Formula & Symmetry & Theory & Net magnetic moment [μB per atom] \\
\hline
AlN & P42/mnm & r²SCAN & 0.00 \\